Computed values

compound & space group & theory & minimum manganese–bromine bond distance d_min [Å] & minimum strontium–bromine bond distance d_min [Å] \\
\hline
Sr3MnBr8 & C222, No. 21 & r2SCAN+U+rVV10 & 2.69 & 2.99 \\